Within hybrid DFT (HSE06), C20H18N2O8 (P-1, triclinic) is found to have a theoretical Eg^dir of 3.34 eV and a bandgap calculated with spin–orbit coupling (SOC) of 3.20 eV.
CaLa2Ta2N6 (I4/mmm, tetragonal) was studied in DFT (r2SCAN), where its theoretical Eg^dir equals 0.57 eV and its bandgap calculated with spin–orbit coupling (SOC) equals 0.29 eV.
Within hybrid DFT (HSE06), TlCo2SbCl8 (C2/m, monoclinic) is found to have a theoretical Eg^dir of 3.63 eV and a bandgap calculated with spin–orbit coupling (SOC) of 3.57 eV.
Ge3Te4 (Pnma, orthorhombic) was studied in hybrid DFT (HSE06), where its theoretical Eg^dir equals 0.75 eV and its bandgap calculated with spin–orbit coupling (SOC) equals 0.35 eV.
Ca2ScSbO6 (P21/c) was studied in hybrid DFT (HSE06), where its theoretical Eg^dir equals 6.03 eV.
In2VO4(AsO4) (Amm2, orthorhombic) was studied in B3LYP, where its theoretical Eg^dir equals 4.32 eV, its ρ_calc equals 4.82 g cm⁻³ and its energy above the convex hull of competing phases equals 3 meV/atom.
Within hybrid DFT (HSE06), Ba8CoNb6O24 (P-3m1) is found to have a theoretical Eg^dir of 3.63 eV.
Within hybrid DFT (HSE06), CdInSbTe (R3m, rhombohedral) is found to have a theoretical Eg^dir of 0.81 eV.
Within hybrid DFT (HSE06), KZnAs (P-6m2, hexagonal) is found to have a theoretical Eg^dir of 1.24 eV and a bandgap calculated with spin–orbit coupling (SOC) of 1.04 eV.
Within hybrid DFT (HSE06), BaNd2BeO5 (P21/c) (remark: 4f levels left out) is found to have a theoretical Eg^dir of 5.41 eV.
Within hybrid DFT (HSE06), Y2SnAt2 (R-3m, rhombohedral) is found to have a theoretical Eg^dir of 0.93 eV and a bandgap calculated with spin–orbit coupling (SOC) of 0.00 eV.
Cs2Pr2NpSe6 (C2/m, monoclinic) was studied in r²SCAN+rVV10 (remark: 4f levels left out), where its theoretical Eg^dir equals 1.40 eV.